DFT results

## Y2Rh2Cu15 (R-3m)
r²SCAN results
ΔE_hull: 37 meV/atom
cohesive energy: 4.24 eV atom⁻¹
DOS at the Fermi level: 0.42 per eV per atom
bare Sommerfeld coefficient: 18.8 mJ/(mol K²)
calculated density: 8.62 g cm⁻³

## InRu2Ta (Fm-3m, cubic)
PBEsol+DMFT results
coefficient of the T-linear term in the electronic heat capacity: 0.816 mJ/(mol K²)

## BiNi2ZrSc4 (I4/mcm, tetragonal)
r²SCAN results
ΔE_hull: 50 meV/atom
cohesive energy: 4.62 eV atom⁻¹
DOS at the Fermi level: 0.77 per eV per atom
bare Sommerfeld coefficient: 14.56 mJ/(mol K²)
calculated density: 6.04 g cm⁻³
energy of formation including the spin-orbit interaction: -0.437 eV atom⁻¹

## RhYPO (100) (P4/nmm, tetragonal), film thickness 11.7 Å
PBEsol+DMFT results
coefficient of the T-linear term in the electronic heat capacity: 1.248 mJ/(mol K²)

## FeMoB (Pnma, orthorhombic)
r²SCAN results
ΔE_hull: 44 meV/atom
cohesive energy: 5.83 eV atom⁻¹
DOS at the Fermi level: 0.50 per eV per atom
bare Sommerfeld coefficient: 3.51 mJ/(mol K²)
calculated density: 8.57 g cm⁻³

## GaY (Cmcm, orthorhombic)
PBEsol results
lowest q = 0 optical phonon frequency ν_opt (minus sign if imaginary): 97.67 cm^-1
orientation-averaged linear thermal expansion coefficient α_L(300 K): 10.68 10⁻⁶/K
mean Gruneisen parameter ⟨γ⟩ (300 K): 1.325
heat capacity C_p at 300 K: 49.90 J/(mol K)
S(298.15 K): 76.78 J/(mol K)

## PtPdNb (Pmmm, orthorhombic)
r²SCAN results
ΔE_hull: 32 meV/atom
cohesive energy: 6.02 eV atom⁻¹
DOS at the Fermi level: 0.58 per eV per atom
bare Sommerfeld coefficient: 4.14 mJ/(mol K²)
calculated density: 13.91 g cm⁻³
energy of formation including the spin-orbit interaction: -0.609 eV atom⁻¹

## a-Ga12Te14Se74 (at.%)
r²SCAN+rVV10 results
remark: a learned potential made the glass
vibrational entropy S_vib at 300 K: 5.28 k_B per atom
zero-point energy (ZPE): 24.1 meV/atom

## Ti3P-type Ta3Si
r²SCAN results
constant-volume heat capacity at 50 K: 27.6 J/(mol K)
constant-volume heat capacity at 100 K: 58.8 J/(mol K)
constant-volume heat capacity at 200 K: 82.4 J/(mol K)
constant-volume heat capacity at 298 K: 90.8 J/(mol K)
constant-volume heat capacity at 600 K: 97.2 J/(mol K)
constant-volume heat capacity at 1000 K: 98.8 J/(mol K)

## Cu3Ti2 (Cmcm, orthorhombic)
r²SCAN results
ΔE_hull: 23 meV/atom
cohesive energy: 4.32 eV atom⁻¹
DOS at the Fermi level: 0.47 per eV per atom
bare Sommerfeld coefficient: 5.60 mJ/(mol K²)
calculated density: 7.01 g cm⁻³

## barium magnesium tungstate (Ba2MgWO6) (Fm-3m, cubic)
a learned potential, quasi-harmonic to first order, at constant pressure, on a structure that the potential relaxed and DFT didn't results
constant-pressure heat capacity at 300 K from a machine-learning potential: 201 J/(mol K)

## GaTi2Hf (P4/mmm, tetragonal)
PBEsol+DMFT results
coefficient of the T-linear term in the electronic heat capacity: 9.372 mJ/(mol K²)